ScInGe$_2$O$_7$ (No. 12), random solid solution / hybrid DFT (HSE06) / theoretical SOC-corrected band gap 4.73 eV / theoretical bowing constant of the band gap 1.55 eV